Compound, Space group, System, Functional, Remark, Result
BaIrP, P2₁3, -, r²SCAN, -, electron phonon coupling lambda 0.30; three lowest branches share of lambda 13 %; superconducting temperature 0.00 K; superconducting temperature anisotropic 0.00 K; Sommerfeld coefficient with phonon enhancement 2.5 mJ/(K² mol of formula units); states of both spins at Fermi level 0.28 per eV per atom
Rb₂Cu(H₂P₂O₇)₂·2H₂O(100) surface, P1̄, H (out of HO) termination above O (out of HO) and Rb, r²SCAN, -, surface energy 0.22 J/m²
La₂YAlO₆, R3̄, -, PET-MAD-S 1.6+D3(BJ) (machine-learned potential), without LO-TO splitting, highest zone-center phonon 698 cm⁻¹
TiV₂Pt₉, P4/mmm, -, r²SCAN, -, magnetic moment 0.26 μB per atom